P<sub>4</sub>ON<sub>6</sub> in Pnnm
functional: DFT (r2SCAN)
calculated bandgap energy: 5.12 eV

6H-BaFeO3 in P63/mmc
functional: r2SCAN+U
calculated bandgap energy: 0.00 eV

CuWS4 in P2/c
functional: hybrid DFT (HSE06)
calculated bandgap energy: 0.00 eV

Ga<sub>2</sub>SiF<sub>6</sub> in Fm-3m
functional: hybrid DFT (HSE06)
calculated bandgap energy: 5.46 eV

ordered Ba<sub>0.75</sub>Ca<sub>0.25</sub>Zn in P4/mmm
functional: DFT (r2SCAN)
calculated bandgap energy: 0.00 eV

MgZn<sub>2</sub>S<sub>3</sub> in R3m
functional: DD-PBE0
calculated bandgap energy: 3.82 eV

TlLaO<sub>3</sub> in Pnma
functional: hybrid DFT (HSE06)
calculated bandgap energy: 1.93 eV

MoMn<sub>2</sub>Al in Fm-3m, -4.5% biaxial strain parallel to (001)
functional: PBEsol+DMFT
calculated bandgap energy: 0.00 eV

Fe<sub>3</sub>Ga<sub>2</sub> in R-3m
functional: DFT (r2SCAN)
calculated bandgap energy: 0.00 eV

Pu<sub>5</sub>Si<sub>3</sub> in I4/mcm
functional: BLYP+SOC
calculated bandgap energy: 0.00 eV

LiCu3ZrSe4 in P-43m
functional: hybrid DFT (HSE06)
calculated bandgap energy: 2.67 eV

NbS2F2 in P-1
functional: HISS
calculated bandgap energy: 3.23 eV